First-principles data

r2SCAN+rVV10 run on rhombohedral platinum disulphide (PtS2) [R-3m, #166], at 300 K finished: cutoff frequency for 50% of the phonon heat transport = 82 1/cm, cutoff frequency for 90% of the phonon heat transport = 135 1/cm
r2SCAN+rVV10 run on triclinic MgAl2Te3Se [P1, #1], at 600 K finished: cutoff frequency for 50% of the phonon heat transport = 35 1/cm, cutoff frequency for 90% of the phonon heat transport = 82 1/cm
r2SCAN run on CoGa2Se4 [I-4], at 600 K finished: cutoff frequency for 50% of the phonon heat transport = 41 1/cm, cutoff frequency for 90% of the phonon heat transport = 82 1/cm
r2SCAN run on Heusler Co2MnSi [Fm-3m], at 300 K finished: cutoff frequency for 50% of the phonon heat transport = 156 1/cm, cutoff frequency for 90% of the phonon heat transport = 280 1/cm
r2SCAN run on tetragonal Al2TeO6 [P42/mnm, #136], at 300 K finished: cutoff frequency for 50% of the phonon heat transport = 111 1/cm, cutoff frequency for 90% of the phonon heat transport = 321 1/cm
r2SCAN run on BaAlGeH [P3m1], at 600 K finished: cutoff frequency for 50% of the phonon heat transport = 63 1/cm, cutoff frequency for 90% of the phonon heat transport = 129 1/cm
r2SCAN+rVV10 run on monoclinic Ba6TeSe5 [C2/m, #12], at 300 K finished: cutoff frequency for 50% of the phonon heat transport = 45 1/cm, cutoff frequency for 90% of the phonon heat transport = 87 1/cm
r2SCAN run on VRhAs [Pnma], at 300 K finished: cutoff frequency for 50% of the phonon heat transport = 73 1/cm, cutoff frequency for 90% of the phonon heat transport = 160 1/cm